r2SCAN+rVV10 gives Br6GeSmTl [P312, no. 149] a unit-cell volume (Z = 1) of 317.0 Å³. PBEsol predicts that Cd6S3SeTe2 [P3m1, no. 156] has a unit-cell volume (Z = 1) of 340.1 Å³. r²SCAN gives Tm3Sb [P42/n] a unit-cell volume (Z = 8) of 899.8 Å³. r²SCAN gives Pb4SSeTe2 [R-3m, no. 166] a unit-cell volume (hexagonal axes) of 750.9 Å³ and a number of formula units Z of 3. r2SCAN+U+rVV10 predicts that CoFH2O2 [P212121, no. 19] has a unit-cell volume of 172.3 Å³, a number of formula units Z of 4 and a volume per atom of 7.180 Å³. PET-OMAD-S (machine-learned potential) gives PbMgSeTe [R3m] a unit-cell volume (hexagonal axes, 12 atoms) of 322.4 Å³ and a volume per atom of 26.87 Å³. HSE06 gives LaBr2I [Cmcm] (remark: doubtful: it relaxed to a cell whose proportions differ from the given one's by over 8%) a unit-cell volume (16 atoms) of 607.0 Å³ and a volume per atom of 37.94 Å³. r²SCAN gives AgSc3 [Immm, no. 71] a unit-cell volume of 178.0 Å³ and a number of atoms in the cell of 8. rigid-ion Morse (force field) predicts that delafossite CuO2Sc [R-3m, no. 166] has a unit-cell volume (hexagonal axes) of 152.7 Å³ and a number of atoms in the cell of 12. SG4 predicts that BeMg3S4 [I-42m, no. 121] has a unit-cell volume (16 atoms) of 320.3 Å³. LDA gives Bi6Nb5Ta [Cm, no. 8] a unit-cell volume of 527.8 Å³ and a number of atoms in the cell of 24. r²SCAN predicts that PtU [Cmcm, no. 63] has a unit-cell volume of 183.2 Å³ and a number of formula units Z of 4. r²SCAN gives CoFeNb8Si2 [P422, no. 89] a unit-cell volume of 191.2 Å³ and a number of formula units Z of 1. PBEsol predicts that F5HfK [Immm, no. 71] (remark: doubtful: two programs disagree under PBEsol) has a unit-cell volume (Z = 2) of 277.3 Å³. PET-OMAD-S (machine-learned potential) gives Co3Ge4Ni [R3, no. 146] a unit-cell volume (hexagonal axes, Z = 3) of 288.3 Å³. r²SCAN predicts that ZrTiO4 [P2/c] has a unit-cell volume of 127.2 Å³ and a number of atoms in the cell of 12.